First-principles data

NbAs (space group P-6m2); DFT-r2SCAN; total magnetic moment: 0.00 μB/formula unit
CsMgFeF6 (space group Imma); PBE+U; total magnetic moment: 0.00 μB/formula unit
hexagonal LaCeAl2Sn2 (space group #187); DFT-PBEsol (remark: another spin order may be lower); total magnetic moment: 1.00 μB/formula unit
Li6Ba2Mg (space group C2/m); DFT-r2SCAN; total magnetic moment: 0.00 μB/formula unit
BaPaWN4 (space group P4/nmm); r2SCAN+rVV10; total magnetic moment: 0.00 μB/formula unit
orthorhombic Sc2MoN4 (space group #63); DFT-r2SCAN; total magnetic moment: 0.00 μB/formula unit
orthorhombic NaSbTeO6 (space group #74); DFT-r2SCAN; total magnetic moment: 0.00 μB/formula unit
monoclinic VPtS4 (space group #12); rVV10 (remark: another spin order may be lower); total magnetic moment: 1.03 μB/formula unit
orthorhombic Ca2BiMnO6 (space group #36); r2SCAN+U; total magnetic moment: 2.0 μB/formula unit
Tb2Ge2O7 (space group P41212); r2SCAN+rVV10 (remark: 4f moments left out); total magnetic moment: 0.00 μB/formula unit
Sr2GeVO6 (space group P-3m1); DFT-PBEsol (remark: another spin order may be lower); total magnetic moment: 1.0 μB/formula unit
orthorhombic Y3InC2 (space group #59); DFT-r2SCAN; total magnetic moment: 0.00 μB/formula unit